Computed values

LaAcN2 [R-3m]
functional: r2SCAN+rVV10
unit cell volume (hexagonal axes): 236.5 Å³
number of atoms in the cell: 12
volume per atom: 19.71 Å³